Crystal & Symmetry & Method & States at the Fermi level [per eV per atom] \\
\hline
La2RhSi3 & No. 191 & r2SCAN & 0.35 \\
PdCuAu6 & No. 123 & r2SCAN & 0.28 \\